1. trigonal In2S3: r²SCAN+rVV10 shifted to the HSE06 gap ordinary-ray index of refraction at a wavelength of 589 nm 2.93, index of refraction along c at a wavelength of 589 nm 2.95; vs experiment: In2S3 (γ, P-3m1): refractive index 2.84 (300 K, Sb-doped)
2. Li3LaAs2 in P-3m1: r²SCAN shifted to the HSE06 gap ordinary-ray index of refraction at a wavelength of 589 nm 3.79, index of refraction along c at a wavelength of 589 nm 3.63
3. C22H24N4NiO8 in P-1: r²SCAN+rVV10 shifted to the HSE06 gap refractive index at 589 nm in a direction 9° from the a axis 1.60, principal index of refraction at λ = 589 nm with vibration direction 25° from c 1.87, refractive index at 589 nm in a direction 25° from the b axis 1.99
4. Mg2FeO4 in Cmmm: r²SCAN+U shifted to the HSE06 gap refractive index n_a at 589 nm 2.05, index of refraction for b-polarized light (589 nm) 2.15, index of refraction along c at a wavelength of 589 nm 2.41
5. CsCeCl5 in C2/c: r²SCAN+rVV10 shifted to the HSE06 gap principal index of refraction at λ = 589 nm with vibration direction 4° from c 1.82, index of refraction at 589 nm approximately perpendicular to the bc-plane 1.97, index of refraction for b-polarized light (589 nm) 2.00
6. Ac2(CN2)Se2 in C2/m: r²SCAN shifted to the HSE06 gap index of refraction for b-polarized light (589 nm) 2.21, principal index of refraction at λ = 589 nm with vibration direction 21° from c 2.29, refractive index at 589 nm in a direction 14° from the a axis 2.54
7. CaCuO2 in P4/mmm: r²SCAN shifted to the HSE06 gap ordinary-ray index of refraction at a wavelength of 589 nm 3.06, index of refraction along c at a wavelength of 589 nm 1.98
8. Rb4MnBr7 in C2/m: r²SCAN+U+rVV10 shifted to the HSE06 gap principal index of refraction at λ = 589 nm with vibration direction 21° from c 0.93, index of refraction for b-polarized light (589 nm) 1.59, refractive index at 589 nm in a direction 11° from the a axis 1.97
9. C16H10Cl2N2O4 in P21/c: r²SCAN+rVV10 shifted to the HSE06 gap refractive index n_a at 589 nm 0.34, index of refraction for b-polarized light (589 nm) 1.78, refractive index at 589 nm normal to the ab plane 2.39
10. C18H13Br3N2O in P-1: r²SCAN+rVV10 shifted to the HSE06 gap principal index of refraction at λ = 589 nm with vibration direction 27° from c 1.68, refractive index at 589 nm in a direction 28° from the b axis 1.92, refractive index at 589 nm in a direction 39° from the a axis 2.17
11. TlTmSe2 in R-3m: r²SCAN+rVV10 shifted to the HSE06 gap ordinary-ray index of refraction at a wavelength of 589 nm 2.96, index of refraction along c at a wavelength of 589 nm 3.12
12. C7H11NO5 in P-1: r²SCAN+rVV10 shifted to the HSE06 gap refractive index at 589 nm in a direction 7° from the a axis 1.55, principal index of refraction at λ = 589 nm with vibration direction 37° from c 1.79, refractive index at 589 nm in a direction 51° from the b axis 1.87
13. ordered BaSr1.5Ca0.5MgSi2O8 in P3m1: r²SCAN shifted to the HSE06 gap ordinary-ray index of refraction at a wavelength of 589 nm 1.75, index of refraction along c at a wavelength of 589 nm 1.79
14. KZn4(BO3)3 in P2/c: r²SCAN shifted to the HSE06 gap principal index of refraction at λ = 589 nm with vibration direction 40° from c 1.60, index of refraction for b-polarized light (589 nm) 1.66, refractive index at 589 nm in a direction 43° from the a axis 1.67
15. Gd2UO6 in Immm: r²SCAN shifted to the HSE06 gap refractive index n_a at 589 nm 2.39, index of refraction for b-polarized light (589 nm) 2.37, index of refraction along c at a wavelength of 589 nm 2.42
16. BaSiTeO6 in P-31c: r²SCAN shifted to the HSE06 gap ordinary-ray index of refraction at a wavelength of 589 nm 1.80, index of refraction along c at a wavelength of 589 nm 1.77